First-principles data

formula	space group	method	remark	magnetization M [μB per atom]
Ta₂CaLi₂O₇	I4/mmm, No. 139	r²SCAN	-	0.00
Cu₄Bi₂S₅	R-3m, No. 166	r²SCAN	-	0.00
Li₂GeBr₄	Fmm2, No. 42	r²SCAN	-	0.00
CrNa₂F₆	P4₂/mnm, No. 136	r²SCAN	the magnetic order is undecided	0.22
ZnBaAs	Immm, No. 71	r²SCAN	-	0.00
LiO3	Cm	r²SCAN	-	0.00
Fe₂Ca₃O₅Cl₂	Imm2, No. 44	r²SCAN+U	-	0.00
RbScS2	R-3m	r²SCAN+rVV10	-	0.00
Co₃HfB₂	P6/mmm, No. 191	PBEsol	-	0.00
BeRe₆B₂	I4/mcm, No. 140	r²SCAN	-	0.00
TlZr₂Ge₂Te₂	I4/mmm, No. 139	r²SCAN	-	0.03
NiPb₂TeO₆	C2/m, No. 12	r²SCAN	-	0.00